compound; space group; functional; remark; result
LiTiCoSn; F-43m; DFT (r2SCAN); -; "ΔE_hull 25 meV per atom; energy of cohesion 3.95 eV atom⁻¹; ρ 6.92 g/cc; SOC-corrected formation energy -0.384 eV atom⁻¹"
C20H34N6NiO4; P-1; r2SCAN+rVV10; -; "ΔE_hull 131 meV per atom; energy of cohesion 4.53 eV atom⁻¹; ρ 1.53 g/cc"
K4CuSi2O7; P-1; DFT (r2SCAN); -; "ΔE_hull 13 meV per atom; energy of cohesion 4.88 eV atom⁻¹; ρ 2.75 g/cc"
Rb3HoSb2Te6; C2/m; r2SCAN+rVV10; 4f levels left out; "ΔE_hull 1 meV per atom; ρ 5.38 g/cc; SOC-corrected formation energy -0.937 eV atom⁻¹"
KLu(CO3)2; C2/c; DFT (r2SCAN); -; "ΔE_hull 0.0 meV per atom; energy of cohesion 6.04 eV atom⁻¹; ρ 4.41 g/cc"
K3Cr3TiO8; R-3m; r2SCAN+U; -; "ΔE_hull 20 meV per atom; ρ 3.92 g/cc"
CsCe2CuTe4; Cmcm; r2SCAN+rVV10; -; "ΔE_hull 7 meV per atom; energy of cohesion 4.35 eV atom⁻¹; ρ 5.80 g/cc; SOC-corrected formation energy -1.393 eV atom⁻¹"
ZnInGaTe2S2; P1; r2SCAN+rVV10; -; "ΔE_hull 61 meV per atom; energy of cohesion 3.27 eV atom⁻¹; ρ 4.98 g/cc; SOC-corrected formation energy -0.618 eV atom⁻¹"